At the DFT-r2SCAN level, Cu2Sb-type MnAlGe [P4/nmm] shows a unit cell volume of 88.98 Å³ and a number of atoms in the cell of 6.
At the DFT-r2SCAN level, Ta3HfC2 [P3m1, no. 156] shows a unit-cell volume of 85.98 Å³ and a number of atoms in the cell of 6.
According to SevenNet-l3i5 (machine-learned potential), AuLaO3 [Ama2, no. 40] has a unit cell volume of 310.9 Å³, a number of formula units Z of 4 and a volume per atom of 15.55 Å³.
At the DFT-PBE level, Cr2ScCsS5 [C2/m, no. 12] shows a cell volume (36 atoms) of 765.7 Å³.
At the r2SCAN+rVV10 level, Rh2BaSb2 [I4/mmm, no. 139] shows a volume of the unit cell of 245.0 Å³, a number of formula units Z of 2 and a volume per atom of 24.50 Å³.
At the rVV10 level, Cu3KS2 [C2/m, no. 12] shows a unit-cell volume (24 atoms) of 438.7 Å³.
According to PET-OMAD-S (machine-learned potential), Hg4SnS2Te3 [I4mm, no. 107] has a unit cell volume of 508.3 Å³, a number of atoms in the cell of 20 and a volume per atom of 25.42 Å³.
According to DFT-PBE, GaPd3 [Pm-3m, no. 221] has a volume of the conventional unit cell of 60.30 Å³ and a number of formula units Z of 1.
At the DFT-PBE level, magnesite (magnesium carbonate) [R-3c, no. 167] shows a volume of the conventional unit cell (hexagonal axes) of 289.2 Å³ and a number of atoms in the cell of 30.
At the GFN1-xTB (tight binding) level, CdPb6Se7 [I4/mmm, no. 139] shows a volume of the conventional unit cell (Z = 2) of 728.7 Å³.
According to EAM (force field), NiPdCo2 [R-3m, no. 166] has a volume of the unit cell (hexagonal axes, Z = 6) of 293.2 Å³ and a volume per atom of 12.22 Å³.
According to SG4, Ga2Au2Ir2TiHf [P-4m2, no. 115] has a unit cell volume of 125.2 Å³, a number of formula units Z of 1 and a volume per atom of 15.65 Å³.